Computed values

HfBaN2 (No. 129) was studied in phonons at Γ and the response to a field (r2SCAN), where its static dielectric constant used in AMSET equals 27.7 and its effective POP energy equals 42 meV.